Computed values

In2 Mn1 O6 Sn1 (space group R3, No. 146)
functional: r2SCAN+U
conventional cell volume (hexagonal axes, Z = 3): 372.0 Å³

O8 Os2 Rb1 (space group P-1, No. 2)
functional: r2SCAN+rVV10
unit-cell volume: 178.4 Å³
number of atoms in the cell: 11

Ba2CaZnO4 (space group Cmmm)
functional: r²SCAN
cell volume V (16 atoms): 280.6 Å³

Ga1 O6 Sc3 (space group R3, No. 146)
functional: GGA-PBEsol
cell volume (hexagonal axes): 333.2 Å³
number of formula units Z: 3

H2 Li1 Pt1 (space group Pmmm, No. 47)
functional: r²SCAN
cell volume V: 37.28 Å³
number of atoms in the cell: 4

Au2 In1 Ir1 Zr2 (space group Amm2, No. 38)
functional: LDA
unit cell volume (12 atoms): 217.1 Å³
volume per atom: 18.09 Å³

C7H10N2O (space group Pca2_1, No. 29)
functional: r2SCAN+rVV10
volume of the conventional unit cell: 656.8 Å³
number of formula units Z: 4
volume per atom: 8.210 Å³

C4 Ru3 Ti3 (space group P3m1, No. 156)
functional: MACE-MPA-0 (machine-learned potential)
remark: doubtful: it relaxed to a cell whose proportions differ from the given one's by over 8%
unit-cell volume: 122.6 Å³
number of atoms in the cell: 10
volume per atom: 12.26 Å³

C1 Ga3 N3 Si1 (space group P3m1, No. 156)
functional: r²SCAN
conventional cell volume (Z = 1): 88.72 Å³
volume per atom: 11.09 Å³

Ag1 Ba1 Na1 Pb1 Se4 (space group I-4, No. 82)
functional: GGA-PBEsol
unit cell volume: 459.4 Å³
number of atoms in the cell: 16

Cd3Sn2MgO6 (space group P4mm)
functional: rVV10
conventional cell volume: 202.2 Å³
number of formula units Z: 1
volume per atom: 16.85 Å³

delafossite copper gallium oxide
functional: r2SCAN+D3(BJ)-ATM
conventional cell volume (hexagonal axes): 129.7 Å³
number of formula units Z: 3

body-centered cubic copper
functional: GGA-PBEsol
unit-cell volume (2 atoms): 22.62 Å³
volume per atom: 11.31 Å³

Br1 Fe1 P1 Rb1 (space group Cc, No. 9)
functional: GGA-PBEsol
remark: doubtful
volume of the unit cell: 423.1 Å³
number of formula units Z: 4

cadmium chloride (CdCl2) (space group R-3m, No. 166)
functional: PET-OMat-S+D3(BJ) (machine-learned potential)
conventional cell volume (hexagonal axes): 226.8 Å³
number of atoms in the cell: 9

Ga4 Na1 (space group I4/mmm, No. 139)
functional: PBE+D3(BJ)
unit cell volume (10 atoms): 196.7 Å³

copper germanium telluride (Cu2GeTe3) (space group Imm2, No. 44)
functional: PET-MAD-S 1.6 (machine-learned potential)
unit cell volume (12 atoms): 322.5 Å³

In5Al2GaP3Sb5 (space group Pm)
functional: SevenNet-l3i5 (machine-learned potential)
unit-cell volume (16 atoms): 481.9 Å³

Ta2Nb2C3 (space group R3m)
functional: GGA-PBEsol
conventional cell volume (hexagonal axes): 255.6 Å³
number of atoms in the cell: 21
volume per atom: 12.17 Å³

Hf1 Ni1 P1 (space group P-6m2, No. 187)
functional: HISS+SOC
unit cell volume (Z = 1): 42.42 Å³

Ca3 Ga5 Pd2 Zn4 (space group Immm, No. 71)
functional: r²SCAN
unit cell volume: 510.2 Å³
number of formula units Z: 2

Ba2 Mn1 O6 Rh1 (space group P-3m1, No. 164)
functional: r2SCAN+U
unit cell volume (Z = 1): 141.0 Å³
volume per atom: 14.10 Å³

Bi1 Sc2 Te1 (space group Pbcm, No. 57)
functional: r2SCAN+rVV10
volume of the conventional unit cell (16 atoms): 422.4 Å³
volume per atom: 26.40 Å³

Hg2 Mg1 S3 (space group Cm, No. 8)
functional: PET-OMat-S (machine-learned potential)
cell volume V (Z = 2): 306.7 Å³
volume per atom: 25.56 Å³

Cd1 Se3 Zn2 (space group P6_3mc, No. 186)
functional: r²SCAN
unit cell volume: 296.3 Å³
number of atoms in the cell: 12

calcium-ferrite-type CaGa2O4 (space group Pnma)
functional: r2SCAN+rVV10
unit cell volume: 285.0 Å³
number of formula units Z: 4

Bi1 Br6 In1 Rb2 (space group R3, No. 146)
functional: r²SCAN
unit cell volume (hexagonal axes, Z = 3): 1207 Å³
volume per atom: 40.24 Å³

Nb1 W2 (space group Cmcm, No. 63)
functional: MACE-MPA-0 (machine-learned potential)
unit cell volume: 200.4 Å³
number of atoms in the cell: 12

rock-salt barium selenide
functional: GGA-PBE
unit cell volume (8 atoms): 296.2 Å³

NiHgO4 (space group Amm2)
functional: rev-vdW-DF2
unit cell volume: 132.8 Å³
number of atoms in the cell: 12

Br1 Cl1 Nb1 S2 (space group P-1, No. 2)
functional: r2SCAN+rVV10
unit cell volume (Z = 2): 231.1 Å³

Ca1 Cu1 Ga1 Y1 (space group F-43m, No. 216)
functional: PET-OMat-S (machine-learned potential)
unit-cell volume: 361.9 Å³
number of formula units Z: 4